{"formula": "Ti3SnO", "sg": "Pm-3m, cubic", "xc": "r2SCAN meta-GGA", "total spin moment [μB/formula unit]": 3.4}
{"formula": "Cu9Si2O8(NO3)", "sg": "P1, triclinic", "xc": "r2SCAN meta-GGA", "magnetic moment per formula unit [μB]": 0.00}
{"formula": "kesterite AgCuZnSnSe4", "xc": "r2SCAN+rVV10", "net magnetic moment [μB/formula unit]": 0.00}
{"formula": "LiMnF3", "sg": "R3c, rhombohedral", "xc": "r2SCAN+U", "magnetic moment [μB per formula unit]": 0.00}
{"formula": "Sr3CoAlO6", "sg": "R-3c, rhombohedral", "xc": "r2SCAN meta-GGA", "net magnetic moment [μB per formula unit]": 0.00}
{"formula": "BaLa5AlO2Te", "sg": "P4/mmm", "xc": "r2SCAN+rVV10", "magnetic moment per formula unit [μB]": 0.00}
{"formula": "CuAlHfSe4", "sg": "I-4, tetragonal", "xc": "r2SCAN+rVV10", "net magnetic moment [μB/formula unit]": 0.00}
{"formula": "Tl2Cd2ZnS4", "sg": "Ibam, orthorhombic", "xc": "r2SCAN+rVV10", "total magnetic moment [μB/formula unit]": 0.00}
{"formula": "Mg6Al2O9", "sg": "P-31m, trigonal", "xc": "r2SCAN meta-GGA", "magnetic moment [μB per formula unit]": 0.00}
{"formula": "Li8TaO6", "sg": "P-1, triclinic", "xc": "r2SCAN meta-GGA", "total magnetic moment per formula unit [μB]": 0.00}
{"formula": "Pt4SiBi2", "sg": "P4/nmm, tetragonal", "xc": "r2SCAN+rVV10", "magnetic moment [μB/formula unit]": 0.00}
{"formula": "TbRhSb", "sg": "Pnma, orthorhombic", "xc": "r2SCAN+rVV10", "remark": "4f moments left out", "net moment [μB/formula unit]": 0.00}
{"formula": "NiScO2", "sg": "C2/m, monoclinic", "xc": "r2SCAN meta-GGA", "net magnetic moment [μB/formula unit]": 0.00}
{"formula": "Cs4PbNi3F12", "sg": "R-3m, rhombohedral", "xc": "r2SCAN meta-GGA", "remark": "another spin order may be lower", "net magnetic moment [μB per formula unit]": 6.0}
{"formula": "Rb2AlBO4", "sg": "F-43m, cubic", "xc": "r2SCAN meta-GGA", "total magnetic moment [μB per formula unit]": 0.00}
{"formula": "Cu2ZrIn", "sg": "Fm-3m", "xc": "r2SCAN meta-GGA", "magnetic moment per formula unit [μB]": 0.00}
{"formula": "Ba2ScIrO6", "sg": "Fm-3m, cubic", "xc": "r2SCAN meta-GGA", "total magnetic moment per formula unit [μB]": 2.0}
{"formula": "Ac2FeGaO6", "sg": "C2/m, monoclinic", "xc": "HSE06 hybrid DFT", "magnetic moment per formula unit [μB]": 0.00}
{"formula": "Fe3Sn", "sg": "P63/mmc", "xc": "GGA-PBE", "total spin moment [μB per formula unit]": 6.60}
{"formula": "Y2CoCrO6", "sg": "P2_1/c, monoclinic", "xc": "r2SCAN meta-GGA", "total spin moment per formula unit [μB]": 3.0}
{"formula": "Be4TeO7", "sg": "F-43m, cubic", "xc": "r2SCAN meta-GGA", "magnetic moment [μB per formula unit]": 0.00}
{"formula": "FrAs4O6Cl", "sg": "P6/mmm, hexagonal", "xc": "r2SCAN+rVV10", "magnetic moment [μB per formula unit]": 0.00}
{"formula": "Sr2MgCd2", "sg": "C2/m, monoclinic", "xc": "r2SCAN meta-GGA", "magnetic moment per formula unit [μB]": 0.00}
{"formula": "HgRh2Se4", "sg": "Fd-3m", "xc": "r2SCAN+rVV10", "magnetic moment [μB/formula unit]": 0.00}
{"formula": "Cs3CoFe3O8", "sg": "Cc, monoclinic", "xc": "HSE06 hybrid DFT", "total magnetic moment [μB per formula unit]": 0.00}
{"formula": "Sr3Nb2As4", "sg": "C2/m, monoclinic", "xc": "r2SCAN meta-GGA", "remark": "the magnetic order is undecided", "total magnetic moment [μB per formula unit]": 0.00}
{"formula": "Na3Li3ZnNi2O6", "sg": "P31m", "xc": "TASK", "remark": "another spin order may be lower", "total spin moment per formula unit [μB]": 4.00}
{"formula": "Cu2HgSe2", "sg": "P2_1/c, monoclinic", "xc": "r2SCAN+rVV10", "net magnetic moment [μB/formula unit]": 0.00}
{"formula": "hafnium tetrafluoride (HfF4)", "sg": "I4/mmm, tetragonal", "xc": "r2SCAN+rVV10", "magnetic moment per formula unit [μB]": 0.00}
{"formula": "CoPt6", "sg": "P-3m1, trigonal", "xc": "r2SCAN meta-GGA", "remark": "the magnetic order is undecided", "total magnetic moment [μB/formula unit]": 0.00}
{"formula": "CuCd2ScTe4", "sg": "R-3m, rhombohedral", "xc": "r2SCAN meta-GGA", "total magnetic moment [μB per formula unit]": 0.00}
{"formula": "ThRhC2", "sg": "Amm2", "xc": "r2SCAN meta-GGA", "magnetic moment [μB/formula unit]": 0.00}